{"compound": "Ga2Pd2Ca3", "space_group": "Pbcm", "method": "DFT-r2SCAN", "remark": "metallic, and in good metals electrons carry most of the heat", "electronic thermal conductivity at 300 K from the Wiedemann–Franz law (PBEsol) [W/(m K)]": 12, "bulk/shear modulus ratio": 2.15, "longitudinal sound velocity [km s⁻¹]": 4.38, "transverse elastic wave velocity v_t [km s⁻¹]": 2.35, "average acoustic velocity [km s⁻¹]": 2.62, "Debye temperature (Θ_D) [K]": 276, "theoretical minimum κ_L [W/(m K)]": 0.63}
{"compound": "ferrielectric CIPS", "method": "r2SCAN+rVV10", "electron effective mass m_e* at 10° from a [m0]": 0.26, "m_e* along b [m0]": 0.29, "m_e* at 10° from the ab-plane normal [m0]": 0.88}
{"compound": "Rh3PtLi3O8", "space_group": "R-3m", "method": "DFT-r2SCAN", "formation energy per atom [eV atom⁻¹]": -1.25}
{"compound": "Bi2Au7", "space_group": "R-3m", "method": "DFT-r2SCAN", "Fermi-level density of states g(E_F) in the presence of SOC [per eV per atom]": 0.24}
{"compound": "NpBa2Rb3O6", "space_group": "C2/m", "method": "r2SCAN+U", "formation energy per atom [eV atom⁻¹]": -2.58}
{"compound": "CuPS", "space_group": "Pnma", "method": "DFT-r2SCAN", "bulk modulus B [GPa]": 88}
{"compound": "Ag2Mg9Ca", "space_group": "I4_1/amd", "method": "DFT-r2SCAN", "g(E_F) [per eV per atom]": 0.46}
{"compound": "Ag5LuBa2S6", "space_group": "C2/m", "method": "r2SCAN shifted to the HSE06 gap", "refractive index extrapolated to infinite wavelength": 2.51, "ε_∞": 6.28, "refractive index n (λ = 589 nm)": 2.69, "zero-frequency electronic birefringence Δn(0)": 0.101, "birefringence at a wavelength of 589 nm": 0.111, "photon energy hν at the 1 per micron onset of direct absorption [eV]": 2.54}
{"compound": "Y2Zn2In", "space_group": "P4/mbm", "method": "DFT-r2SCAN", "bulk modulus B [GPa]": 70}
{"compound": "SrHBr3", "space_group": "Pna2_1", "method": "r2SCAN+rVV10", "mean Bader basin volume V_Bader of Sr [Å^3]": 19.5, "mean Bader basin volume V_Bader of H [Å^3]": 4.2, "mean Bader basin volume V_Bader of Br [Å^3]": 37.1}
{"compound": "InHfIr2", "space_group": "I4/mmm", "method": "DFT-r2SCAN", "Ir 5d orbital occupancy per atom": 8.0, "occupied Ir 5d band center relative to the Fermi level [eV]": -3.00, "Hf 5d orbital occupancy per atom": 2.9, "occupied Hf 5d band center relative to the Fermi level [eV]": -3.43, "In 5s orbital occupancy per atom": 1.1, "occupied In 5s band center relative to the Fermi level [eV]": -7.18}
{"compound": "YInBr4", "space_group": "C2/m", "method": "r2SCAN+rVV10", "formation energy per atom [eV atom⁻¹]": -1.63}
{"compound": "Li2ZnSiS4", "space_group": "I-4", "method": "r2SCAN+rVV10", "aa component of the lattice thermal conductivity tensor at 300 K (BTE with r2SCAN force constants) [W/(m K)]": 8.84, "lattice thermal conductivity along the b axis at 300 K (BTE, r2SCAN) [W/(m K)]": 8.84, "lattice contribution to the c-axis thermal conductivity at 300 K from Boltzmann transport theory at the r2SCAN level [W/(m K)]": 10.94, "thermal-conductivity-weighted median phonon mean free path at 300 K from r2SCAN BTE calculations [nm]": 109.9, "lattice contribution to the thermal conductivity at 300 K (directional average, single isotope per element, r2SCAN + BTE) [W/(m K)]": 9.83, "Γ_4ph/Γ_total of heat-carrying phonons at 300 K (r2SCAN, BTE) [%]": 9.3}
{"compound": "Pd2BaGe2", "space_group": "Cmcm", "method": "DFT-r2SCAN", "avg. Bader charge (Ba) [e]": 1.35, "avg. Bader charge (Pd) [e]": -0.58, "avg. Bader charge (Ge) [e]": -0.09}
{"compound": "rhombohedral Bi2GeTe4(0001)/cubic Si(111) heterojunction, lattice match 3", "method": "r2SCAN+rVV10 with HSE06 band edges", "valence band offset of Bi2GeTe4 with respect to Si [eV]": -0.122, "conduction band offset of Bi2GeTe4 with respect to Si [eV]": -0.895}
{"compound": "GaIr2Y2", "space_group": "Immm", "method": "DFT-r2SCAN", "Drude plasma frequency [eV]": 3.53, "√⟨v_F²⟩ [×10⁵ m/s]": 4.37, "electrical resistivity times electron MFP [×10⁻¹⁶ Ω m²]": 19.2, "lowest plasma frequency ω_p [eV]": 2.44, "highest plasma frequency ω_p in any direction [eV]": 4.87, "ρ_0λ along the best axis [×10⁻¹⁶ Ω m²]": 11.4}
{"compound": "Fe7Ga3", "space_group": "C2/m", "method": "DFT-r2SCAN", "avg. Bader charge (Fe) [e]": 0.05, "avg. Bader charge (Ga) [e]": -0.11}
{"compound": "(11-20)-oriented MnAgSe2 surface", "space_group": "R3m", "system": "7.3 Å slab", "method": "DFT-PBEsol", "remark": "not the ground state", "maximum atom-resolved spin moment [Bohr magnetons]": 3.728}
{"compound": "ScLi3As2", "space_group": "P-3m1", "method": "DFT-r2SCAN", "formation energy per atom [eV atom⁻¹]": -1.05}
{"compound": "Nb2Rb3AsSe11", "space_group": "Cc", "method": "r2SCAN+rVV10", "n-type DOS effective mass [m0]": 2.9, "effective density of states in the conduction band at 300 K [cm^-3]": 1.2e+20, "CB1–CB2 separation [eV]": 0.00, "m_h* [m0]": 5.6, "m*_DOS,h [m0]": 8.1, "valence band effective density of states N_v at 300 K [cm^-3]": 5.8e+20}
{"compound": "Sr2Bi2O5", "space_group": "Pnma", "method": "DFT-r2SCAN", "conduction-band effective mass [m0]": 0.56}
{"compound": "AuBiTe", "space_group": "C2/c", "method": "DFT-HSE06", "theoretical energy gap [eV]": 0.17}
{"compound": "TlAuI4", "space_group": "C2/m", "system": "under 1 GPa", "method": "HSEsol", "E_onset (α = 10 μm⁻¹) [eV]": 1.513, "reflectivity R(λ = 589 nm) [%]": 36.12, "refractive index n (λ = 589 nm)": 2.494, "k (589 nm)": 1.846, "refractive index n (λ = 193 nm)": 1.536, "k (193 nm)": 1.709}
{"compound": "anti-Ruddlesden–Popper Ca4As2O", "space_group": "I4/mmm", "method": "DFT-HSE06", "theoretical energy gap [eV]": 1.94}